Simulation summary

crystal, space group, functional, E_form [eV per atom]
FeTl2CsF6, No. 14, r2SCAN+U, -2.46
Fe3NiO6, No. 4, r2SCAN+U, -1.48
PdOsLu, No. 62, r2SCAN, -0.38
ZnHg2O3, No. 36, r2SCAN, -0.70
KBe4As3, P4/mmm, PET-OMAD-S (machine-learned potential), -0.26
TlRbGe2Cl6, No. 146, LDA, -1.25
Rb16Li8GaAl7H48, C2/m, r2SCANh, -0.35
Fe8K5Te10, No. 87, r2SCAN, -0.55
beta-BiFeO3, Pnma, HSE06, -1.39
Bi5La9O5, No. 85, r2SCAN+rVV10, -2.38
Sn3ZnPd4Ba2, No. 115, r2SCAN, -0.70
Tm2YIn3Te6, C2/m, r2SCAN+rVV10, -1.12